DFT-r2SCAN gives orthorhombic Ca6Au5P [Immm] an electronic density of states N(EF) with SO coupling of 0.43 per eV per atom.

DFT-r2SCAN gives IrPt3Si4 [Pm] an electronic density of states N(EF) with SO coupling of 0.22 per eV per atom and a cohesive energy per atom with spin-orbit coupling (SOC) of 5.77 eV atom⁻¹.

DFT-r2SCAN gives tetragonal Ba2PdPt3Sb4 [P-4m2] an electronic density of states N(EF) with SO coupling of 0.51 per eV per atom.

r2SCAN+rVV10 gives tetragonal CaBi2Cu2O4Te2 [I4/mmm] an electronic density of states N(EF) with SO coupling of 0.26 per eV per atom.

DFT-r2SCAN predicts that monoclinic Pd3PtZn6 [P21/m] has an electronic density of states N(EF) with SO coupling of 0.28 per eV per atom.

DFT-r2SCAN gives Ti5Ir [Cmmm] an electronic density of states N(EF) with SO coupling of 0.84 per eV per atom and a cohesive energy per atom with spin-orbit coupling (SOC) of 5.30 eV atom⁻¹.

DFT-r2SCAN predicts that ScWB3 [Cmcm] has an electronic density of states N(EF) with SO coupling of 0.16 per eV per atom and a cohesive energy per atom with spin-orbit coupling (SOC) of 6.76 eV atom⁻¹.

DFT-r2SCAN gives orthorhombic HfTaNi4 [Imma] an electronic density of states N(EF) with SO coupling of 0.38 per eV per atom and a cohesive energy per atom with spin-orbit coupling (SOC) of 5.67 eV atom⁻¹.

DFT-r2SCAN gives tetragonal Ta4Ru5Ga [P4/mmm] an electronic density of states N(EF) with SO coupling of 0.62 per eV per atom.

DFT-r2SCAN predicts that orthorhombic ZrAuGaAl [Pmmm] has an electronic density of states N(EF) with SO coupling of 0.38 per eV per atom.

DFT-r2SCAN gives Mg8CuAu2 [Immm] an electronic density of states N(EF) with SO coupling of 0.30 per eV per atom.

DFT-r2SCAN predicts that orthorhombic TiPt3Cu2 [Cmmm] has an electronic density of states N(EF) with SO coupling of 0.38 per eV per atom and a cohesive energy per atom with spin-orbit coupling (SOC) of 5.25 eV atom⁻¹.

DFT-r2SCAN predicts that cubic NaPtCd2 [Fm-3m] has an electronic density of states N(EF) with SO coupling of 0.34 per eV per atom.

DFT-r2SCAN gives monoclinic Hf3Cu4Ga2 [C2/m] an electronic density of states N(EF) with SO coupling of 0.52 per eV per atom.

DFT-r2SCAN predicts that Ca3PdGa3Sn2 [P-62m] has an electronic density of states N(EF) with SO coupling of 0.30 per eV per atom.

DFT-r2SCAN predicts that tetragonal CaMnPtGe2 [I-4m2] has an electronic density of states N(EF) with SO coupling of 0.33 per eV per atom.

DFT-r2SCAN gives Ca2FeReO6 [P21/c] an electronic density of states N(EF) with SO coupling of 0.35 per eV per atom.

DFT-r2SCAN gives tetragonal ordered Hf0.25Zr0.75Pd3 [P4/mmm] an electronic density of states N(EF) with SO coupling of 0.24 per eV per atom.

DFT-r2SCAN predicts that rhombohedral AgAu4ZnAl2 [R-3m] has an electronic density of states N(EF) with SO coupling of 0.23 per eV per atom.

DFT-r2SCAN predicts that monoclinic TiPtSi [P21/m] has an electronic density of states N(EF) with SO coupling of 0.35 per eV per atom and a cohesive energy per atom with spin-orbit coupling (SOC) of 5.86 eV atom⁻¹.

DFT-r2SCAN predicts that tetragonal Ba2Au4InSn3 [P-4m2] has an electronic density of states N(EF) with SO coupling of 0.44 per eV per atom.